{"formula": "rock salt-type SrO (001) with a Pt (001) overlayer", "xc": "r2SCAN+rVV10 with HSE06 band edges", "electron barrier [eV]": 2.98}
{"formula": "ZnGa4Al5", "sg": "Pmmm", "xc": "r²SCAN", "nearest neighbours (Zn–Al) [Å]": 2.77, "nearest neighbours (Al–Al) [Å]": 2.84, "nearest neighbours (Ga–Ga) [Å]": 2.84}
{"formula": "Tl3TiCl6", "sg": "P21/c", "xc": "r2SCAN+U+rVV10", "Curie temperature [K]": 1.1, "mean field temperature [K]": 1.5, "Curie Weiss temperature [K]": 1.5, "magnon bandwidth [meV]": 1.3, "spin wave stiffness [meV Å²]": 6.0, "exchange stiffness [pJ/m]": 0.01}
{"formula": "Cs2ThBr4Cl2", "sg": "C2/m", "xc": "r2SCAN+rVV10", "mean Bader basin volume (Cs) [Å³]": 39.4, "mean Bader basin volume (Th) [Å³]": 20.4, "mean Bader basin volume (Br) [Å³]": 40.2, "mean Bader basin volume (Cl) [Å³]": 34.8}
{"formula": "BaCa6O(AsO4)4", "sg": "R-3m", "xc": "r²SCAN", "electrons per atom (filled shells, O 2p)": 5.1, "band centre from the valence band top (filled shells, O 2p) [eV]": -3.13}
{"formula": "Ba5Ga5Pb", "sg": "P-6m2", "xc": "r²SCAN", "states at Fermi level with spin-orbit coupling [per eV per atom]": 0.36}
{"formula": "SrAgGa3", "sg": "I4mm", "xc": "r²SCAN", "width of hyperbolic range [eV]": 0.00, "mean interband ε2 from 800 to 2500 nm": 24}
{"formula": "KTlCoCl4", "sg": "P21/m", "xc": "r2SCAN+U+rVV10 shifted to the HSE06 gap", "onset of direct absorption at 1 per μm [eV]": 4.33, "calculated onset above band gap [eV]": 0.06, "onset of direct absorption at 10 per μm [eV]": 5.43, "direct absorption at 589 nm [per μm]": 0.00, "efficiency of an ideal solar cell 0.5 μm thick by direct absorption [%]": 0.0}